Simulation summary

HSEsol run on Pb11GaSn4Te16 (space group Cm, #8) finished: magnetic moment = 0.00 Bohr magnetons per atom
r²SCAN+U run on CsCrP2O7 (space group P2_1/c, #14) finished: magnetic moment = 0.00 Bohr magnetons per atom
HSE06+D3 run on Na2PtSe2 (space group Cmc2_1, #36) finished: magnetic moment = 0.00 Bohr magnetons per atom
rVV10 run on O3-LiVO2 (remark: in its own antiferromagnetic order) finished: magnetic moment = 0.00 Bohr magnetons per atom
r²SCAN+rVV10 run on C18H30CoN8O10 (space group P-1, #2) finished: magnetic moment = 0.04 Bohr magnetons per atom
r²SCAN run on Sr2GdPaO6 (space group Fm-3m, #225) finished: magnetic moment = 0.00 Bohr magnetons per atom
r²SCAN+SOC run on Fe2PtPdNi2 (space group P4/mmm, #123) finished: magnetic moment = 1.37 Bohr magnetons per atom
r²SCAN run on InAlRuO6 (space group P-31c, #163) finished: magnetic moment = 0.22 Bohr magnetons per atom
r²SCAN run on hexagonal Ti6Sn5 (remark: the magnetic order is undecided) finished: magnetic moment = 0.00 Bohr magnetons per atom
optB86b-vdW run on FeNi7B4 (space group Cmm2, #35) finished: magnetic moment = 0.16 Bohr magnetons per atom
r²SCAN run on FeIr4 (space group I4/m) finished: magnetic moment = 0.00 Bohr magnetons per atom
HSE12 run on Ba2MnTeO6 (space group Fm-3m, #225) (remark: not the ground state) finished: magnetic moment = 0.50 Bohr magnetons per atom